First-principles data

r2SCAN meta-GGA gives NpP2BrO8 [P-1] an electron effective mass mn* (density of states) of 3.6 m_0, an effective density of states in the conduction band at 300 K of 1.7e+20 cm⁻³, an energy separation to the next conduction band of the same spin of 0.06 eV, an energy offset to the CBM of the other spin channel of 0.72 eV, an effective mass (holes) of 7.9 m_0 and a valence-band density-of-states effective mass of 6.6 m_0. r2SCAN+rVV10 gives CuAlAt4 [I-4] an electron effective mass mn* (density of states) of 0.21 m_0, an effective density of states in the conduction band at 300 K of 2.4e+18 cm⁻³, an energy difference between the first and second conduction bands of 1.06 eV, an effective mass (holes) of 1.5 m_0, a valence-band density-of-states effective mass of 3.5 m_0 and an effective density of states in the valence band at 300 K of 1.7e+20 cm⁻³. r2SCAN meta-GGA predicts that Ca3SiO [Imma] has an electron effective mass mn* (density of states) of 0.32 m_0, an effective density of states in the conduction band at 300 K of 4.5e+18 cm⁻³, an energy difference between the first and second conduction bands of 0.00 eV, an effective mass (holes) of 0.16 m_0, a valence-band density-of-states effective mass of 0.33 m_0 and an effective density of states in the valence band at 300 K of 4.7e+18 cm⁻³. r2SCAN meta-GGA predicts that Np2SrRb2O7 [I4/mmm] has an electron effective mass mn* (density of states) of 5.3 m_0, an effective density of states in the conduction band at 300 K of 3e+20 cm⁻³, an energy separation to the next conduction band of the same spin of 0.00 eV, an effective mass (holes) of 3.0 m_0, a valence-band density-of-states effective mass of 3.6 m_0 and an effective density of states in the valence band at 300 K of 1.7e+20 cm⁻³. r2SCAN+rVV10 predicts that In2Li2Te3Se [C2] has an electron effective mass mn* (density of states) of 0.25 m_0, an effective density of states in the conduction band at 300 K of 3.1e+18 cm⁻³, an energy difference between the first and second conduction bands of 0.79 eV, an effective mass (holes) of 0.56 m_0, a valence-band density-of-states effective mass of 0.96 m_0 and an effective density of states in the valence band at 300 K of 2.4e+19 cm⁻³. r2SCAN+rVV10 predicts that NaGaBr2 [P4/mmm] has an electron effective mass mn* (density of states) of 0.53 m_0, an effective density of states in the conduction band at 300 K of 9.8e+18 cm⁻³, an energy difference between the first and second conduction bands of 0.38 eV, an effective mass (holes) of 0.24 m_0, a valence-band density-of-states effective mass of 0.37 m_0 and an effective density of states in the valence band at 300 K of 5.7e+18 cm⁻³. r2SCAN meta-GGA predicts that ZrCuRbS3 [Cmcm] has an electron effective mass mn* (density of states) of 2.6 m_0, an effective density of states in the conduction band at 300 K of 1e+20 cm⁻³, an energy difference between the first and second conduction bands of 0.00 eV, an effective mass (holes) of 0.69 m_0, a valence-band density-of-states effective mass of 1.4 m_0 and an effective density of states in the valence band at 300 K of 4e+19 cm⁻³. r2SCAN+rVV10 gives RbMg2Cl5 [Cmcm] an electron effective mass mn* (density of states) of 0.43 m_0, an effective density of states in the conduction band at 300 K of 7e+18 cm⁻³, an energy difference between the first and second conduction bands of 0.66 eV, an effective mass (holes) of 1.7 m_0, a valence-band density-of-states effective mass of 5.4 m_0 and an effective density of states in the valence band at 300 K of 3.1e+20 cm⁻³. r2SCAN+rVV10 predicts that H5IO6 [P2_1/c] has an electron effective mass mn* (density of states) of 0.67 m_0, an effective density of states in the conduction band at 300 K of 1.4e+19 cm⁻³, an energy difference between the first and second conduction bands of 0.24 eV, an effective mass (holes) of 13 m_0, a valence-band density-of-states effective mass of 14 m_0 and an effective density of states in the valence band at 300 K of 1.3e+21 cm⁻³. r2SCAN+rVV10 predicts that Cu2TlBr2Cl [Cmcm] has an electron effective mass mn* (density of states) of 0.62 m_0, an effective density of states in the conduction band at 300 K of 1.2e+19 cm⁻³, an energy difference between the first and second conduction bands of 0.51 eV, an effective mass (holes) of 4.5 m_0, a valence-band density-of-states effective mass of 7.0 m_0 and an effective density of states in the valence band at 300 K of 4.6e+20 cm⁻³. r2SCAN meta-GGA gives MoEr2O6 [C2/c] an electron effective mass mn* (density of states) of 9.0 m_0, an effective density of states in the conduction band at 300 K of 6.8e+20 cm⁻³, an energy difference between the first and second conduction bands of 0.00 eV, an effective mass (holes) of 2.2 m_0, a valence-band density-of-states effective mass of 5.8 m_0 and an effective density of states in the valence band at 300 K of 3.5e+20 cm⁻³. r2SCAN meta-GGA gives EuHF10B2 [P2_1/m] an electron effective mass mn* (density of states) of 13 m_0, an effective density of states in the conduction band at 300 K of 1.1e+21 cm⁻³, an energy separation to the next conduction band of the same spin of 0.00 eV, an energy offset to the CBM of the other spin channel of 3.77 eV, an effective mass (holes) of 23 m_0 and a valence-band density-of-states effective mass of 9.0 m_0. r2SCAN+U predicts that Mn4Ac2Ba2O11 [Cmmm] has an electron effective mass mn* (density of states) of 1.4 m_0, an effective density of states in the conduction band at 300 K of 4.2e+19 cm⁻³, an energy separation to the next conduction band of the same spin of 0.24 eV, an effective mass (holes) of 0.79 m_0, a valence-band density-of-states effective mass of 4.9 m_0 and an effective density of states in the valence band at 300 K of 2.7e+20 cm⁻³. r2SCAN+rVV10 gives RbGdTe4 [P4/nbm] an electron effective mass mn* (density of states) of 2.4 m_0, an effective density of states in the conduction band at 300 K of 9.4e+19 cm⁻³, an energy separation to the next conduction band of the same spin of 0.00 eV, an effective mass (holes) of 0.47 m_0, a valence-band density-of-states effective mass of 1.0 m_0 and an effective density of states in the valence band at 300 K of 2.5e+19 cm⁻³. r2SCAN+rVV10 gives PbRb2SeS [P2_1/m] an electron effective mass mn* (density of states) of 1.8 m_0, an effective density of states in the conduction band at 300 K of 5.9e+19 cm⁻³, an energy difference between the first and second conduction bands of 0.91 eV, an effective mass (holes) of 1.1 m_0, a valence-band density-of-states effective mass of 2.4 m_0 and an effective density of states in the valence band at 300 K of 9.1e+19 cm⁻³. r2SCAN+U predicts that FrMnF4·2H2O [C2/c] has an electron effective mass mn* (density of states) of 16 m_0, an effective density of states in the conduction band at 300 K of 1.6e+21 cm⁻³, an energy separation to the next conduction band of the same spin of 0.00 eV, an energy offset to the CBM of the other spin channel of 1.97 eV, an effective mass (holes) of 11 m_0 and a valence-band density-of-states effective mass of 5.6 m_0.